DFT results

Crystal; Functional; Remark; Result
YbSi2 (11-20) on top of BPO4 (100); r2SCAN+rVV10; this method failed a lab check: work of separation; work of separation 0.49 J/m^2
F-43m YNiBi(100) on Fm-3m SrTe(100); r2SCAN+rVV10; -; "work of separation 1.31 J/m^2; shortest interatomic distance across the interface 2.79 Å; interface dipole Δ 1.14 eV"